Q: What does DFT-r2SCAN give for a-SiO$_2$-MgO (molar ratio 94:6) (remark: a learned potential made the glass)?
A: The formation energy is -2.905 eV/atom.

Task: estimate the r2SCAN+D3 result for a-S$_{76}$Sb$_{10}$As$_9$Si$_5$ (remark: a learned potential made the glass; the network and its density may be an artifact of the potential).
Answer: formation energy -0.119 eV/atom